First-principles data

We ran DFT (r2SCAN) on the (20-1) facet of Be1 Ga4 Mg4 in C2/m and found that its specific surface energy is 0.81 J/m².
When Hf3 Mg1 N4 in Pm-3m is calculated with DFT (r2SCAN), the proportion of the positive part of the thermal expansion coefficient α at 300 K cancelled by phonons with Grüneisen parameter γ < 0, from the r2SCAN functional is 0.00 % and the α_V/3 at 300 K (r2SCAN, full QHA) is 6.6 10⁻⁶/K.